Calculated properties

Task: estimate the r2SCAN+U result for triclinic bismuth nickelate (remark: without LO-TO splitting).
Answer: highest optical phonon frequency at Γ 559 cm⁻¹

Q: What does DFT-PBEsol give for MgZrAuZn (F-43m) (remark: without LO-TO splitting)?
A: The highest optical phonon frequency at Γ is 249 cm⁻¹.

Task: estimate the DFT-HSE06 result for MgHgZn2Se4 (P-4m2) (-3% biaxial strain in the (001) plane) (remark: without LO-TO splitting).
Answer: highest optical phonon frequency at Γ 335 cm⁻¹

Task: estimate the DFT-PBEsol result for CaVZnF6 (P312, #149) (lattice fixed to that of SrVZnF6) (remark: without LO-TO splitting).
Answer: highest optical phonon frequency at Γ 389 cm⁻¹

Task: estimate the MACE-MPA-0 (machine-learned potential) result for ZrVNi2Ge4 (P4mm, #99) (remark: without LO-TO splitting).
Answer: highest optical phonon frequency at Γ 254 cm⁻¹

Task: estimate the DFT-r2SCAN result for TiGeSb (P4/nmm, #129) (remark: without LO-TO splitting).
Answer: highest optical phonon frequency at Γ 261 cm⁻¹

Task: estimate the DFT-r2SCAN result for hcp Ag (P63/mmc) (remark: without LO-TO splitting).
Answer: highest optical phonon frequency at Γ 163 cm⁻¹

Task: estimate the DFT-HSE06 result for MgHfPd2 (Fm-3m, #225) (remark: without LO-TO splitting).
Answer: highest optical phonon frequency at Γ 261 cm⁻¹

Q: What does DFT-HSE06 give for chalcopyrite copper aluminum ditelluride ((100) plane strained biaxially by -1.5%) (remark: without LO-TO splitting)?
A: The highest optical phonon frequency at Γ is 327 cm⁻¹.

Q: What does DFT-PBEsol give for TiIr3 (P63/mmc, #194) (remark: without LO-TO splitting)?
A: The highest optical phonon frequency at Γ is 236 cm⁻¹.

Task: estimate the PET-MAD-S 1.6 (machine-learned potential) result for W4Mo3 (I4/mmm, #139) (remark: without LO-TO splitting).
Answer: highest optical phonon frequency at Γ 223 cm⁻¹

Q: What does AM05 give for RbNa2CuO2 (I4/mmm, #139) (remark: without LO-TO splitting)?
A: The highest optical phonon frequency at Γ is 614 cm⁻¹.